Calculated properties

Formula  Symmetry  Theory  Result
scheelite-type calcium molybdate  -  r2SCAN  rms displacement along one axis (O, 0 K) 6.0 pm; rms displacement along one axis (O, 300 K) 9.7 pm; rms displacement along one axis (Ca, 0 K) 4.8 pm; rms displacement along one axis (Ca, 300 K) 8.4 pm; rms displacement along one axis (Mo, 0 K) 3.5 pm; rms displacement along one axis (Mo, 300 K) 7.5 pm
InMg2BiO6  R3, No. 146  r2SCAN  rms displacement along one axis (Bi, 0 K) 2.6 pm; rms displacement along one axis (Bi, 300 K) 5.5 pm
half-Heusler TiCoSb  F-43m  r2SCAN  rms displacement along one axis (Ti, 0 K) 4.0 pm; rms displacement along one axis (Ti, 300 K) 6.5 pm; rms displacement along one axis (Co, 0 K) 3.7 pm; rms displacement along one axis (Co, 300 K) 6.2 pm; rms displacement along one axis (Sb, 0 K) 3.1 pm; rms displacement along one axis (Sb, 300 K) 6.1 pm
Mg(BF4)2  C2/m  r2SCAN  rms displacement along one axis (B, 0 K) 5.4 pm; rms displacement along one axis (B, 300 K) 9.0 pm; rms displacement along one axis (F, 0 K) 6.6 pm; rms displacement along one axis (F, 300 K) 12.4 pm; rms displacement along one axis (Mg, 0 K) 5.2 pm; rms displacement along one axis (Mg, 300 K) 9.0 pm